DFT results

1. Al2IrCo (Fm-3m): DFT-r2SCAN Co 3d contribution to N(EF) in states per eV per Co atom 0.34, Ir 5d contribution to N(EF) in states per eV per Ir atom 0.23, Al 3p contribution to N(EF) in states per eV per Al atom 0.11
2. LaCO (C2/m), (010) surface, 4.0 Å film: DFT (LDA) (remark: doubtful: it includes the strain energy of another functional's geometry) surface formation energy 0.93 J/m²
3. PdBi2/SiGe (001) Schottky contact: DFT-r2SCAN interfacial energy γ 0.65 J/m²
4. CuLaSe2 (P2_1/c): r2SCAN+rVV10 Se rms displacement from equilibrium along a, ⟨u_a²⟩^(1/2), at 298 K 0.106 Å, b-axis RMS displacement of Se at 298 K 0.128 Å, √⟨u_c²⟩ of Se at 298 K 0.095 Å